DFT results

| compound | space group | functional | bandwidth of hyperbolic dispersion [eV] | average interband ε₂ between 800 and 2500 nm |
|---|---|---|---|---|
| Bi2NiRh | #164 | r2SCAN | 0.00 | 42 |
| Mg6Pt5Zn | #10 | r2SCAN | 0.00 | 46 |
| AlLaMg2 | #63 | r2SCAN | 0.00 | 40 |
| GaSr6Zn5 | #65 | r2SCAN | 0.00 | 28 |
| CuLaZr2 | #99 | r2SCAN | 0.00 | 57 |
| Ca2ScSe4Sr | #10 | r2SCAN+rVV10 | 0.18 | 1.2 |
| Ca2Rh2Sr3 | #12 | r2SCAN | 0.00 | 24 |
| Al4GaIr | #141 | r2SCAN | 0.00 | 30 |
| Hf3Rh4Y | #166 | r2SCAN | 0.00 | 44 |
| InLa | #51 | r2SCAN | 0.00 | 44 |
| CuRh2Zr3 | #65 | r2SCAN | 0.00 | 42 |
| Ge4Ni5Sr2 | #12 | r2SCAN | 0.00 | 27 |
| CaSc2Rh3 | P4/mmm | r2SCAN | 0.00 | 33 |
| CaGa3Mg | #63 | r2SCAN | 0.00 | 20 |
| CaGa2Sc | #38 | r2SCAN | 0.10 | 25 |
| ordered Sr0.5Ca0.5Y | #99 | r2SCAN | 0.00 | 34 |